First-principles data

Q: What does r2SCAN give for Sc3RhPt2Al3 (space group P-62m)?
A: The net magnetic moment μ is 0.00 μB per atom.

Task: estimate the r2SCAN result for Zr₃Se₄ (space group Cmmm).
Answer: net magnetic moment μ 0.00 μB per atom

Task: estimate the r2SCAN result for Zr2Co3Os (space group R-3m).
Answer: net magnetic moment μ 0.66 μB per atom

Q: What does r2SCAN give for K₂HgSe₂ (space group Ibam)?
A: The net magnetic moment μ is 0.00 μB per atom.

Task: estimate the r2SCAN result for SnTaSeS (space group P3m1).
Answer: net magnetic moment μ 0.00 μB per atom

Q: What does r2SCAN+rVV10 give for CuSeCl₇ (space group P1)?
A: The net magnetic moment μ is 0.00 μB per atom.

Task: estimate the PBEsol result for C15 YIr2 (space group Fd-3m).
Answer: net magnetic moment μ 0.00 μB per atom

Q: What does PBEsol give for LiTiO2 (space group I41/amd) (on the lattice of LiInO2)?
A: The net magnetic moment μ is 0.24 μB per atom.

Q: What does r2SCAN give for V₁₂P₇ (space group P6̄)?
A: The net magnetic moment μ is 0.00 μB per atom.

Q: What does r2SCAN give for LuNbO₄ (lutetium niobate) (space group P4/nbm)?
A: The net magnetic moment μ is 0.00 μB per atom.

Task: estimate the HSEsol result for LiCd₂AlS₄ (space group P3̄m1).
Answer: net magnetic moment μ 0.00 μB per atom

Task: estimate the r2SCAN+rVV10 result for K₂Mo₅ReS₆ (space group Pm).
Answer: net magnetic moment μ 0.00 μB per atom

Q: What does r2SCAN give for Ba₂DyBiO₆ (space group Fm3̄m) (remark: 4f moments left out)?
A: The net magnetic moment μ is 0.00 μB per atom.

Task: estimate the r2SCAN result for Ni₂V₅S₁₀ (space group C2/m).
Answer: net magnetic moment μ 0.29 μB per atom

Q: What does r2SCAN give for PbB4O7 (space group Pmn21)?
A: The net magnetic moment μ is 0.00 μB per atom.

Task: estimate the r2SCAN+rVV10 result for CsPd3Bi2 (space group R-3m).
Answer: net magnetic moment μ 0.00 μB per atom

Task: estimate the r2SCAN+rVV10 result for Lu₂SiI₂ (space group R3̄m).
Answer: net magnetic moment μ 0.00 μB per atom

Q: What does vdW-DF-cx give for BaSnS₂ (space group P2₁/m)?
A: The net magnetic moment μ is 0.00 μB per atom.

Task: estimate the r2SCAN+rVV10 result for SnGeS3 (space group Cc).
Answer: net magnetic moment μ 0.00 μB per atom

Task: estimate the PBE result for La3Mg4Ag2 (space group P-62m).
Answer: net magnetic moment μ 0.00 μB per atom

Task: estimate the r2SCAN result for Ca12Ni2Zn3 (space group I4/mmm).
Answer: net magnetic moment μ 0.00 μB per atom

Task: estimate the PBEsol result for TlAuS₂ (space group P4/mbm).
Answer: net magnetic moment μ 0.00 μB per atom

Q: What does r2SCAN give for ScPd₂Be₃ (space group P6/mmm) (remark: the magnetic order is undecided)?
A: The net magnetic moment μ is 0.06 μB per atom.

Q: What does r2SCAN+rVV10 give for SeI₂O₆ (space group C2/c)?
A: The net magnetic moment μ is 0.00 μB per atom.

Q: What does r2SCAN give for Li₂CoSi₃ (space group P6₃/mmc)?
A: The net magnetic moment μ is 0.00 μB per atom.

Q: What does r2SCAN give for LiBi₂AuSe₄ (space group C2/c)?
A: The net magnetic moment μ is 0.00 μB per atom.

Task: estimate the r2SCAN+rVV10 result for tetragonal Nb₄N₃.
Answer: net magnetic moment μ 0.00 μB per atom

Task: estimate the r2SCAN result for ReCoSi (space group Imma).
Answer: net magnetic moment μ 0.00 μB per atom

Task: estimate the r2SCAN result for La4Nb2N7 (space group P4/mmm).
Answer: net magnetic moment μ 0.00 μB per atom

Task: estimate the PBEsol result for C15 Laves phase BaPt₂.
Answer: net magnetic moment μ 0.00 μB per atom

Q: What does PBE give for PdO₂ (palladium dioxide) (space group Pnma)?
A: The net magnetic moment μ is 0.00 μB per atom.

Task: estimate the r2SCAN result for Ba(IO₃)₂ (barium iodate) (space group R3).
Answer: net magnetic moment μ 0.00 μB per atom